| formula | symmetry | theory | remark | result |
|---|---|---|---|---|
| monoclinic Ca3 Mg1 O16 W4 | No. 5 | MACE-MPA-0 (machine-learned potential) | - | unit cell volume 629.3 Å³; number of atoms in the cell 48 |
| orthorhombic Br3 Cl1 Cs2 F2 Ge1 | No. 42 | PET-MAD-S 1.6 (machine-learned potential) | - | unit cell volume (Z = 4) 1129 Å³ |
| rhombohedral Cl2 Cs1 K1 O8 | No. 166 | DFT-r2SCAN | - | unit cell volume (hexagonal axes) 617.4 Å³; number of atoms in the cell 36; volume per atom 17.15 Å³ |
| orthorhombic Si1 W1 Zr1 | No. 62 | DFT-PBEsol | - | unit cell volume (Z = 4) 198.4 Å³ |
| hexagonal N2 Pt1 Re1 | No. 187 | DFT-r2SCAN | - | unit cell volume 44.48 Å³; number of atoms in the cell 4; volume per atom 11.12 Å³ |
| monoclinic Mg6 S1 Se4 Te1 | No. 8 | DFT-r2SCAN | - | unit cell volume 640.1 Å³; number of formula units Z 2; volume per atom 26.67 Å³ |
| tetragonal ordered Ta0.25Nb0.75Pd | No. 139 | DFT-r2SCAN | - | unit cell volume (16 atoms) 257.4 Å³ |
| tetragonal Pt1 Ta1 Ti1 W1 | No. 99 | MACE-MPA-0 (machine-learned potential) | - | unit cell volume (4 atoms) 65.66 Å³ |
| tetragonal K1 La1 O6 Ti2 | No. 123 | DFT-PBE | doubtful: the cells may differ in a second way, such as a distortion that only some of them made, so their differences needn't come from the stated change | unit cell volume 122.2 Å³; number of formula units Z 1 |
| trigonal Ge5 Sn1 | No. 156 | PET-OMat-S (machine-learned potential) | - | unit cell volume (6 atoms) 156.2 Å³ |
| rhombohedral As2 Be1 Cs1 K2 Rb1 | No. 160 | DFT-HSE06 | - | unit cell volume (hexagonal axes, Z = 3) 804.5 Å³ |
| Ge7C | Pmn21 | PET-OMAD-S (machine-learned potential) | - | unit cell volume (16 atoms) 315.5 Å³ |